First-principles data

r²SCAN+rVV10 with HSE06 band edges run on α-PbO (P4/nmm), La on Pb's site, in the growth that favours it most (remark: further charges may be stable) finished: formation energy with Fermi level in mid gap = 1.13 eV
a learned potential run on amorphous S40.6Ge34Si14Se11.4 finished: density = 3.154 g/cm³, number density = 37.489 atoms/nm³, mean coordination = 2.924
r2SCAN run on orthorhombic CuNi2Ca6 (Immm, orthorhombic) finished: theoretical band gap = 0.00 eV
r²SCAN+rVV10 run on rhombohedral Y3HoCs4Se8 (R-3m, rhombohedral) finished: energy above hull = 1 meV/atom, density = 5.20 g/cm³
r2SCAN run on trigonal HfLiNaF6 (P-31c, trigonal) finished: field gradient Vzz (F) = 2.68 ×10²¹ V/m², field gradient's asymmetry (F) = 0.80
r²SCAN+rVV10 run on CeHCl2 (P63/mmc) finished: volume = 21.9 Å³/atom
r²SCAN+rVV10 run on orthorhombic PdKRbCl4 (Pmmm, orthorhombic) finished: energy above hull = 1 meV/atom, cohesive energy = 3.30 eV/atom, density = 2.98 g/cm³
PBEsol run on trigonal CoRu7W2 (P3m1, trigonal) finished: volume = 13.5 Å³/atom